r2SCAN+rVV10 run on La4AgTe2Se (P2/m) finished: plasma energy ħω_p = 2.35 eV, rms electron group velocity at EF = 2.99 ×10⁵ m/s, interconnect figure of merit ρλ = 29.4 ×10⁻¹⁶ Ω m², minimum plasma frequency = 2.00 eV, largest principal plasma frequency = 2.85 eV, product of resistivity and electron mean free path along the most favourable axis = 21.0 ×10⁻¹⁶ Ω m²